{"formula": "C₂H₂₄Co₂N₂₂O₈", "sg": "P1̄", "xc": "r²SCAN+rVV10", "electron density-of-states effective mass [m₀]": 13, "effective conduction band density of states (300 K) [per cm³]": 1.1e+21, "spacing of the two lowest CBs [eV]": 0.93, "hole effective mass [m₀]": 7.6, "m_h* (DOS) [m₀]": 7.8, "effective density of states in the valence band at 300 K [per cm³]": 5.5e+20}
{"formula": "Zr3(AsO4)4(O2)2", "sg": "P-1", "xc": "r²SCAN", "electron density-of-states effective mass [m₀]": 21, "effective conduction band density of states (300 K) [per cm³]": 2.3e+21, "E(next same-spin CB) − E(lowest CB) [eV]": 0.22, "hole effective mass [m₀]": 8.5, "m_h* (DOS) [m₀]": 9.3, "effective density of states in the valence band at 300 K [per cm³]": 7.1e+20}
{"formula": "PdS₂O₇", "sg": "P2₁/c", "xc": "r²SCAN", "electron density-of-states effective mass [m₀]": 25, "effective conduction band density of states (300 K) [per cm³]": 3.2e+21, "spacing of the two lowest CBs [eV]": 0.00, "hole effective mass [m₀]": 6.6, "m_h* (DOS) [m₀]": 5.9, "effective density of states in the valence band at 300 K [per cm³]": 3.6e+20}
{"formula": "C₆H₈CaO₇", "sg": "C2/m", "xc": "r²SCAN+rVV10", "electron density-of-states effective mass [m₀]": 6.3, "effective conduction band density of states (300 K) [per cm³]": 3.9e+20, "spacing of the two lowest CBs [eV]": 0.23, "hole effective mass [m₀]": 7.4, "m_h* (DOS) [m₀]": 9.0, "effective density of states in the valence band at 300 K [per cm³]": 6.8e+20}
{"formula": "C10H8Br2N2Pd", "sg": "C2/c", "xc": "r²SCAN+rVV10", "electron density-of-states effective mass [m₀]": 8.9, "effective conduction band density of states (300 K) [per cm³]": 6.7e+20, "spacing of the two lowest CBs [eV]": 0.00, "hole effective mass [m₀]": 5.9, "m_h* (DOS) [m₀]": 7.5, "effective density of states in the valence band at 300 K [per cm³]": 5.2e+20}
{"formula": "NpLaLiO₅", "sg": "C2/c", "xc": "r²SCAN", "electron density-of-states effective mass [m₀]": 13, "effective conduction band density of states (300 K) [per cm³]": 1.2e+21, "E(next same-spin CB) − E(lowest CB) [eV]": 0.04, "m_h* (DOS) [m₀]": 37, "effective density of states in the valence band at 300 K [per cm³]": 5.7e+21, "valence-band separation E_v1 − E_v2 within the VBM spin channel [eV]": 0.45}
{"formula": "Ba₃B₂Se₆", "sg": "C2/m", "xc": "r²SCAN+rVV10", "electron density-of-states effective mass [m₀]": 2.1, "effective conduction band density of states (300 K) [per cm³]": 7.7e+19, "spacing of the two lowest CBs [eV]": 0.17, "hole effective mass [m₀]": 0.56, "m_h* (DOS) [m₀]": 1.1, "effective density of states in the valence band at 300 K [per cm³]": 2.9e+19}
{"formula": "Li6VO5Cl", "sg": "F-43m", "xc": "r²SCAN", "electron density-of-states effective mass [m₀]": 15, "effective conduction band density of states (300 K) [per cm³]": 1.4e+21, "spacing of the two lowest CBs [eV]": 0.07, "hole effective mass [m₀]": 44, "VB1–VB2 splitting [eV]": 0.00}
{"formula": "Sm3NiGaS7", "sg": "P63", "xc": "r²SCAN", "electron density-of-states effective mass [m₀]": 5.8, "effective conduction band density of states (300 K) [per cm³]": 3.5e+20, "E(next same-spin CB) − E(lowest CB) [eV]": 0.00, "hole effective mass [m₀]": 2.4, "m_h* (DOS) [m₀]": 6.4, "effective density of states in the valence band at 300 K [per cm³]": 4.1e+20}
{"formula": "NaBiMoO₈S", "sg": "I4̄", "xc": "r²SCAN", "electron density-of-states effective mass [m₀]": 1.6, "effective conduction band density of states (300 K) [per cm³]": 5e+19, "spacing of the two lowest CBs [eV]": 0.43, "hole effective mass [m₀]": 1.6, "m_h* (DOS) [m₀]": 3.9, "effective density of states in the valence band at 300 K [per cm³]": 2e+20}
{"formula": "FrAgCu2Cl4", "sg": "I222", "xc": "r²SCAN+rVV10", "electron density-of-states effective mass [m₀]": 0.58, "effective conduction band density of states (300 K) [per cm³]": 1.1e+19, "spacing of the two lowest CBs [eV]": 1.31, "hole effective mass [m₀]": 2.7, "m_h* (DOS) [m₀]": 2.6, "effective density of states in the valence band at 300 K [per cm³]": 1e+20}
{"formula": "(C6H8N2)(C6Br2F4)", "sg": "P-1", "xc": "r²SCAN+rVV10", "electron density-of-states effective mass [m₀]": 3.4, "effective conduction band density of states (300 K) [per cm³]": 1.6e+20, "spacing of the two lowest CBs [eV]": 0.80, "hole effective mass [m₀]": 5.1, "m_h* (DOS) [m₀]": 4.9, "effective density of states in the valence band at 300 K [per cm³]": 2.7e+20}